Computed values

Within r²SCAN, Al2 Ir1 Ni6 Zn3 (P1) is found to have a volume of the conventional unit cell (Z = 1) of 141.5 Å³ and a volume per atom of 11.79 Å³.